{"formula": "Ru4NiPdAl4", "sg": "Amm2", "case": "-0.5% uniaxial strain along [001]", "xc": "HSE", "calculated band gap [eV]": 0.00}